Calculated properties

According to PBE, Ga5InAs6 (space group Cm) has a cell volume V of 596.8 Å³ and a number of atoms in the cell of 24.
At the r²SCAN+rVV10 level, Sn5S2Br6 (space group C2/m) shows a cell volume V of 770.4 Å³, a number of formula units Z of 2 and a volume per atom of 29.63 Å³.
According to SevenNet-l3i5+D3(BJ) (machine-learned potential), Ga2InN3 (space group Cmc2_1) has a cell volume V of 306.5 Å³ and a number of formula units Z of 4.
According to MACE-MPA-0 (machine-learned potential), HfPt2Sn (space group Fm-3m) has a cell volume V of 295.3 Å³ and a number of formula units Z of 4.
According to LAK, AlRuCo (space group F-43m) (remark: doubtful) has a cell volume V of 196.6 Å³ and a number of atoms in the cell of 12.
At the MACE-MPA-0 (machine-learned potential) level, Al4Sn3InLa2 (space group Amm2) shows a cell volume V (Z = 2) of 530.2 Å³.
According to r2SCAN, Al4Ga2Sb3As3 (space group P3m1) has a cell volume V of 311.1 Å³ and a number of formula units Z of 1.
According to LDA, InGaAs2O8 (space group Immm) has a cell volume V of 244.1 Å³ and a number of formula units Z of 2.
According to r2SCAN, GaAuSe2 (space group P4_2/m) has a cell volume V (8 atoms) of 246.5 Å³.
According to PBEsol, CuVCl2F (space group P2/m) (remark: not the ground state) has a cell volume V (Z = 1) of 86.72 Å³ and a volume per atom of 17.34 Å³.
According to LDA, Sn2Pb3STe4 (space group Imm2) has a cell volume V (20 atoms) of 601.4 Å³.
At the r²SCAN+SOC level, AuTa4 (space group I4/m) shows a cell volume V (10 atoms) of 178.0 Å³.
At the r2SCAN level, AuCuCs2F8 (space group Immm) shows a cell volume V (Z = 2) of 429.6 Å³.
According to PBEsol, Rh2PdSi2 (space group P4/mbm) has a cell volume V of 132.1 Å³ and a number of atoms in the cell of 10.
According to r2SCAN, YCo2B2 (space group I4/mmm) has a cell volume V of 117.5 Å³ and a number of formula units Z of 2.
At the r2SCAN level, CuNb4C2 (space group P6_3/mmc) shows a cell volume V (14 atoms) of 196.4 Å³.